| Crystal | Symmetry | Theory | Largest unsigned sphere-projected magnetic moment among iridium sites [μB] | Largest unsigned sphere-projected magnetic moment among oxygen sites [μB] |
|---|---|---|---|---|
| K₂Hg₃IrO₆ | C2/m | DFT-HSE06 | 0.51 | 0.17 |